Calculated properties

* Ba₃Pd₆In₅ (space group Immm): PBEsol with the coupling to phonons linear specific heat coefficient 26.55 mJ/(mol K²)